Calculated properties

HgNa2SI (space group P4/mmm) was studied in PBE, where its unit cell volume (Z = 1) equals 156.8 Å³. NaK5O2Po (space group P4/mmm) was studied in r2SCAN+D3(BJ)-ATM, where its unit cell volume equals 282.7 Å³ and its number of formula units Z equals 1.